Calculated properties

ZrCrSi (space group Pnma, No. 62) was studied in DFT-r2SCAN, where its magnetic moment per formula unit equals 0.00 μB.

Pb3Te2Se (space group Imm2, No. 44) was studied in DFT-r2SCAN, where its magnetic moment equals 0.00 μB/formula unit.